With r2SCAN, we obtain for RhFe4V (F-43m, no. 216) an energy above the convex hull of 131 meV atom⁻¹, a cohesive energy of 4.84 eV per atom, a density of states at the Fermi level of 1.16 per eV per atom, a band value of the electronic specific heat coefficient of 16.44 mJ/(mol K²) and a mass density of 8.24 g/cc.